DFT results

Within Stillinger-Weber (force field), ordered ZnSe0.125Te0.875 in P-4m2, No. 115 is found to have a unit-cell volume (16 atoms) of 441.8 Å³ and a volume per atom of 27.61 Å³. Ni3Ge4 in C2/m, No. 12 was studied in PET-OMat-S (machine-learned potential), where its volume of the unit cell equals 202.1 Å³ and its number of formula units Z equals 2. Within DFT-r2SCAN, WAlO4 in Cmmm is found to have a cell volume of 119.2 Å³, a number of atoms in the cell of 12 and a volume per atom of 9.936 Å³. Within DFT-PBEsol, AcHgO6I in P312, No. 149 is found to have a cell volume V (9 atoms) of 139.8 Å³ and a volume per atom of 15.53 Å³.